DFT results

Task: estimate the r2SCAN+rVV10 result for antiperovskite Sc3InN [Pm-3m].
Answer: density ρ 5.00 g cm⁻³, E_hull (compound itself excluded from the hull) -115 meV atom⁻¹, cohesive energy (E_coh) 5.33 eV atom⁻¹ and density of states at the Fermi energy 0.47 per eV per atom

Q: What does r2SCAN give for amorphous Fe53Co37B10 (remark: a learned potential made the glass)?
A: The density ρ is 7.935 g cm⁻³, the ⟨CN⟩ is 12.4, the mean bond distance is 2.504 Å and the energy of formation ΔE_f is 0.0430 eV atom⁻¹.

Task: estimate the r2SCAN result for Gd2MoO6 [I41/acd].
Answer: density ρ 7.00 g cm⁻³, E_hull (compound itself excluded from the hull) 9 meV atom⁻¹ and cohesive energy (E_coh) 6.55 eV atom⁻¹

Q: What does HSE06+D3 give for Xe [Im-3m]?
A: The density ρ is 3.006 g cm⁻³, the nearest-neighbor distance averaged over all atoms is 4.550 Å, the cell parameter a is 5.254 Å and the ⟨d⟩ from the Xe site to its 8 NNs is 4.550 Å.
Experimentally, Xe (fcc, Fm-3m) has a density of 3.78 g/cm³.

Task: estimate the r2SCAN result for Zr2TiGeO8 [I-42m].
Answer: density ρ 5.73 g cm⁻³, E_hull (compound itself excluded from the hull) 93 meV atom⁻¹ and cohesive energy (E_coh) 6.63 eV atom⁻¹

Q: What does r2SCAN+rVV10 give for a-ZrO2-HfO2 (molar ratio 57:43) (remark: a learned potential made the glass)?
A: The density ρ is 7.271 g cm⁻³, the Young's modulus of elasticity is 142.158 GPa, the average number of nearest neighbors per cation is 6.560, the mean bond distance is 2.127 Å and the energy of formation ΔE_f is -3.683 eV atom⁻¹.

Task: estimate the r2SCAN result for Ti2Ge3Si [Pmma].
Answer: density ρ 6.06 g cm⁻³, E_hull (compound itself excluded from the hull) 54 meV atom⁻¹, cohesive energy (E_coh) 4.71 eV atom⁻¹ and density of states at the Fermi energy 0.24 per eV per atom

Task: estimate the r2SCAN result for AgTcF6 [R-3].
Answer: density ρ 4.63 g cm⁻³

Task: estimate the r2SCAN result for Ba2SrUO6 [Fm-3m].
Answer: density ρ 6.53 g cm⁻³, E_hull (compound itself excluded from the hull) 74 meV atom⁻¹ and cohesive energy (E_coh) 6.11 eV atom⁻¹

Task: estimate the r2SCAN result for Y2O2Se [P-3m1].
Answer: density ρ 5.54 g cm⁻³, E_hull (compound itself excluded from the hull) -87 meV atom⁻¹ and cohesive energy (E_coh) 6.71 eV atom⁻¹

Task: estimate the r2SCAN result for SrLa5Ga5HfO18 [P3].
Answer: density ρ 7.30 g cm⁻³, E_hull (compound itself excluded from the hull) 15 meV atom⁻¹ and cohesive energy (E_coh) 6.17 eV atom⁻¹

Q: What does r2SCAN give for NdSe2 [P21/c]?
A: The density ρ is 6.66 g cm⁻³ and the E_hull (compound itself excluded from the hull) is 1 meV atom⁻¹.

Task: estimate the r2SCAN+rVV10 result for Li5H4 [P-3m1].
Answer: density ρ 0.78 g cm⁻³, E_hull (compound itself excluded from the hull) 24 meV atom⁻¹, cohesive energy (E_coh) 2.34 eV atom⁻¹ and density of states at the Fermi energy 0.05 per eV per atom

Q: What does r2SCAN+rVV10 give for InMoTe2Br [Pca21]?
A: The density ρ is 6.30 g cm⁻³, the E_hull (compound itself excluded from the hull) is 64 meV atom⁻¹ and the cohesive energy (E_coh) is 3.49 eV atom⁻¹.

Q: What does r2SCAN+rVV10 give for CdCN2 [I-42d]?
A: The density ρ is 3.94 g cm⁻³, the E_hull (compound itself excluded from the hull) is 84 meV atom⁻¹ and the cohesive energy (E_coh) is 4.62 eV atom⁻¹.

Task: estimate the r2SCAN result for La4Ni3Sn [Pmm2].
Answer: density ρ 7.03 g cm⁻³